DFT results

At the r2SCAN+rVV10 level, NaGaSb4 in F222 shows a calculated Kane parameter E<sub>p</sub> for the transition across the lowest direct bandgap of 0.71 eV.